Crystal & Space group & System & Theory & Result \\
\hline
hexagonal intermetallic Ba₂Pd₃In₆ & P6̄2m & - & DFT (r2SCAN) & imaginary part of the interband dielectric function at 3 eV 8.6; imaginary part of the interband dielectric function at 5 eV 4.6 \\
Cd7ZnTe8 & F-43m & (100) surface, ending in half a plane of Cd over 4 Te, from the bulk band edges & r2SCAN+rVV10 & surface electron affinity (EA) 4.1 eV \\
Ir4Bi4TeS3 & R3 & - & DFT (LDA) & average volume per atom 20 Å³/atom \\
tetragonal Cu₃BiS₄ (copper bismuth sulfide) & I4̄2m & neutral point defect Hᵢ, supercell of 32 atoms & vdW-DF3-opt1 & D(E) averaged from about 0.4 eV below to about 0.4 eV above E_F 0.552 states/eV per atom \\